crystal, space group, case, theory, remark, result
PtSn4, "Ccce, No. 68", "ε_[100] = +0.5%, uniaxial", rVV10, -, electronic DOS in a window of about ±0.2 eV centered on the Fermi energy 0.324 states/eV per atom
AgBSe2, C2/c, electrons, r2SCAN + spin-orbit coupling, -, thermopower S with 1e+18 carriers/cm³ at 900 K -713 μV K⁻¹; thermopower S with 1e+19 carriers/cm³ at 900 K -518 μV K⁻¹; thermopower S with 1e+20 carriers/cm³ at 900 K -322 μV K⁻¹; thermopower S with 1e+21 carriers/cm³ at 900 K -145 μV K⁻¹
Ho2Sb5, P21/m, -, r2SCAN+rVV10, -, absorptive part of the interband relative permittivity at 3 eV 18; absorptive part of the interband relative permittivity at 5 eV 9.3
CuCrZrS4, "P2/m, No. 10", -, DFT (r2SCAN), -, elastic stiffness C44 52.1 GPa; elastic stiffness C55 31.0 GPa; elastic stiffness C66 15.2 GPa; elastic stiffness C15 16.6 GPa; elastic stiffness C25 13.7 GPa; elastic stiffness C35 -1.3 GPa
Ti3N4, "Pnma, No. 62", -, DFT-PBEsol, -, volume 9.8 A^3/atom
C2H13B11KNO, C2/m, -, r2SCAN+rVV10, -, bulk modulus 16 GPa
CrNiPt2, "P4/mmm, No. 123", -, r2SCAN + spin-orbit coupling, -, net spin magnetization 0.84 T
AgZn4Al2, "R-3m, No. 166", -, DFT (r2SCAN), -, intraband plasma frequency 8.47 eV; Fermi-surface rms average of v_F 12.2 ×10⁵ m/s; product of resistivity and mean free path 8.83 ×10⁻¹⁶ Ω m²; minimum plasma frequency 8.11 eV; max. plasma freq. 9.16 eV; ρλ along the most favorable axis 8.72 ×10⁻¹⁶ Ω m²
Li2HfTeO6, "R3, No. 146", -, DFT (r2SCAN), -, band-gap shift per unit pressure 40.1 meV/GPa; calculated dE_g/d ln V -5.56 eV; calculated derivative of the smallest direct gap with respect to ln V -6.47 eV; bulk modulus 138 GPa
KUTiO5, C2/c, -, r2SCAN+U, -, titanium 3d occupation number per atom 2.0; normalized first moment of the occupied Ti 3d projected density of states about the VBM -3.42 eV; oxygen 2p occupation number per atom 4.7; normalized first moment of the occupied O 2p projected density of states about the VBM -2.85 eV
In3AlP4, "P-43m, No. 215", In_i defect, r2SCAN with HSE06 band edges, further charges may be stable, (+/-) defect level above the top of the valence band 1.94 eV; (+/-) defect level below the bottom of the conduction band 0.06 eV
Sr2NiRh3, "R-3m, No. 166", -, DFT (r2SCAN), -, total magnetic moment per atom 0.02 μB/atom
Sr7Ga16CrTe16Se16, "P2, No. 3", -, HSEsol, -, density 5.12 g/cc; E_compound − E_competing phases 37 meV per atom
In2AsP, "I-42d, No. 122", -, r2SCAN + spin-orbit coupling, "The undoped crystal's own electrons and holes change the coefficient by 10 μV/K or more up to 10¹⁸ per cm³ at 600 K and up to 10¹⁹ at 900 K, and the second set's often at heavier doping and lower temperature too. Those values hang on the gap, and on giving electrons and holes the same relaxation time. r2SCAN usually makes a gap too narrow. HSE06 gives these bands a gap of 0.88 eV", σ/τ at zero doping and T = 300 K 2.7e-05 ×10¹⁸ per Ω m s; σ/τ at zero doping and T = 600 K 0.016 ×10¹⁸ per Ω m s; σ/τ at zero doping and T = 900 K 0.17 ×10¹⁸ per Ω m s
InGaAs2, "Pmm2, No. 25", -, DFT (r2SCAN), -, volume 21.0 A^3/atom
MgHfZnSn, Pmmm, 119Sn Mössbauer spectrum, DFT (r2SCAN), -, isomeric shift of Sn referred to CaSnO3 or SnO2 1.73 mm/s; Sn Mössbauer ΔE_Q -1.48 mm/s; tin electric field gradient (V_zz) 17.2 ×10²¹ V/m²; tin electric field gradient (EFG) asymmetry parameter 0.49
ZrNI/GaS bilayer, -, -, r2SCAN+rVV10, -, interlayer binding energy 13.8 meV/Å²; vdW gap width 3.66 Å; interfacial dipole step ΔV -0.0222 eV
Be2Cd2SeTe3, "Fmm2, No. 42", -, mBJ, -, calculated energy band gap 2.20 eV
HfTi2GaC, "P4/mmm, No. 123", -, DFT (r2SCAN), -, carbon electric field gradient (V_zz) 0.51 ×10²¹ V/m²; carbon electric field gradient (EFG) asymmetry parameter 0.00
Ca2GaAl7, "P4mm, No. 99", -, DFT (r2SCAN), -, "mean ε2 over 800–2500 nm (interband only, no Drude term) 21"
beta-CoB4O7, -, -, r2SCAN+U, -, cobalt 3d occupation number per atom 7.2; normalized first moment of the occupied Co 3d projected density of states about the VBM -2.29 eV; boron 2p occupation number per atom 1.1; normalized first moment of the occupied B 2p projected density of states about the VBM -6.55 eV; oxygen 2p occupation number per atom 4.9; normalized first moment of the occupied O 2p projected density of states about the VBM -4.30 eV
K3TiCl7, Cm, -, r2SCAN+rVV10, -, ΔE(VB1–VB2) 0.08 eV
TlMnInBr6, P-31c, -, r2SCAN+U+rVV10, -, density-of-states mass of conduction electrons 0.83 m₀; electron effective density of states (Nc) at room temperature 1.9e+19 cm⁻³; spacing of the two lowest conduction bands in the spin channel of the CBM 0.06 eV; valence-band hole effective mass 1.3 m₀; m_h* (DOS) 2.2 m₀; VB effective density of states at room temperature 8.4e+19 cm⁻³
Ba3Fe2RuO9, "P-3m1, No. 164", -, r2SCAN+U, -, Ru–O nearest-neighbor distance 1.93 Å; Fe–O nearest-neighbor distance 1.94 Å; Ba–O nearest-neighbor distance 2.84 Å
InAlSb2, "P-4m2, No. 115", "C_Sb defect, growth conditions giving the lowest defect formation energy", r2SCAN+rVV10 with HSE06 band edges, -, E_form (E_F at midgap) 2.15 eV
Ti2VBi, "P4/mmm, No. 123", -, MS-B86bl, -, ΔE_f -0.10 eV atom⁻¹
Na2PtSe2, "Cmc21, No. 36", -, DFT (r2SCAN), -, electron band mass 0.58 m₀
SnSi2, "I41/amd, No. 141", -, DFT-PBEsol, -, lowest zone-center optical phonon frequency (negative if imaginary) 68.04 1/cm; Tr(κ_L)/3 at room temperature 36.77 W m⁻¹ K⁻¹; phonon thermal conductivity perpendicular to the c-axis at room temperature 42.09 W m⁻¹ K⁻¹; c-axis κ_lat at room temperature 26.13 W m⁻¹ K⁻¹; directionally averaged lattice thermal conductivity at room temperature without isotope scattering 41.36 W m⁻¹ K⁻¹
Ba2Li6In, "P-3m1, No. 164", "ε_[0001] = -3%, uniaxial", DFT-PBEsol, "doubtful: the k-mesh, or the interpolation on it, may be too coarse", electronic DOS in a window of about ±0.2 eV centered on the Fermi energy 0.671 states/eV per atom; strain energy E_s 0.761 meV per atom; σ_uniaxial (tensile > 0) -0.181 GPa
LiFe(SO4)(OH), P21/c, -, r2SCAN+U, -, band-gap shift per unit pressure -1.4 meV/GPa; calculated dE_g/d ln V 0.07 eV; calculated derivative of the smallest direct gap with respect to ln V 0.09 eV; d(log moment)/d(log volume) 0.04; bulk modulus 51.1 GPa
Sr3GaO, "Pm-3m, No. 221", -, DFT-PBEsol, -, lowest zone-center optical phonon frequency (negative if imaginary) 72.70 1/cm
PbSn5Br12, "C2/m, No. 12", -, r2SCAN+rVV10, -, bromine 4p occupation number per atom 5.3; normalized first moment of the occupied Br 4p projected density of states about the VBM -2.31 eV